Calculated properties

C₁₄H₂₄N₂NiO₁₅P₄ (space group C2/c), -1% biaxial strain parallel to (001); LDA; computed electronic band gap 1.7 eV
B₁₇.₆Zn₁₆.₇Si₇.₅O₅₈.₂ glass; r²SCAN+rVV10 (remark: a learned potential made the glass; this method failed its lab check; its conductivities tend to be low); Allen–Feldman (AF) thermal conductivity at T = 300 K 0.644 W/mK; thermal diffusivity α at 300 K 0.291 mm²/s
gallium aluminum arsenide Ga₇AlAs₈ (space group F-43m), As_{Ga} defect, under growth conditions most conducive to the defect, on the 4a site at (0, 0, 0); r²SCAN with HSE06 band edges (remark: further charges may be stable); formation energy with the Fermi level at midgap 1.47 eV
cesium vanadium sulfide CsVS₂ (space group C2/c), at 300 kelvin; r²SCAN+rVV10; a-axis lattice thermal conductivity of a single 100 nm grain 1.2 W/mK; grain-interior phonon thermal conductivity parallel to b at 100 nm grain size 0.58 W/mK; lattice thermal conductivity along the c axis within a single 100 nm grain 4.5 W/mK
strontium iron copper oxide Sr₂FeCuO₆ (space group R-3); MACE-MPA-0 (machine-learned potential) (remark: doubtful); min. optical phonon freq. at Γ (imag. as negative) 28.14 cm^-1
Cr-Pt-Cu compound Cr₄Pt₁₅Cu (space group P4/mmm); r²SCAN; size of the spin moment per chromium atom with spin-orbit interaction included 3.19 μB
omega-phase titanium, +1.5% strain along the [0001] axis, no transverse cell relaxation; PET-MAD-S 1.6 (machine-learned potential); min. optical phonon freq. at Γ (imag. as negative) 134.2 cm^-1
manganese iron silicide Mn₂FeSi (space group Pmmm); r²SCAN; occupation n_3d per Mn atom 5.8; occupied Mn 3d band center relative to the Fermi level -2.70 eV; occupation n_3d per Fe atom 6.8; occupied Fe 3d band center relative to the Fermi level -2.51 eV; occupation n_3p per Si atom 3.3; occupied Si 3p band center relative to the Fermi level -4.33 eV